DFT results

Q: What does r²SCAN+D3(BJ) give for Sc2GaP [Cmcm]?
A: The cell volume V (Z = 4) is 305.6 Å³.